Simulation summary

According to r²SCAN+rVV10, Bi5InNb3 (space group P6/mmm) has an ε1 at 633 nm of 5.3 and an imaginary permittivity ε″ at 633 nm of 18. At the r²SCAN level, W substituting for Zr in Sc3Zr3FeBi2 (space group P-62m) (16.7% W) (remark: doubtful: the cells may differ in a second way, such as a distortion that only some of them made, so their differences needn't come from the stated change) shows a mean density of states in a window of roughly ±0.4 eV centred on EF of 0.867 states/eV per atom. At the HSE level, W3CsBr3Cl4 (space group P-31c) shows a high-frequency dielectric constant ε∞ of 3.65, a real part of the refractive index of 1.91, an optical birefringence of 0.005, an optical reflectivity at photon energies below Eg of 0.098 and a clamped-ion polarisability of 35.9 Å³ per formula unit. At the r²SCAN with spin–orbit coupling level, RuCoNb6 (space group Pm-3) shows an orbital magnetic moment of cobalt with spins along the a axis of 0.089 μB.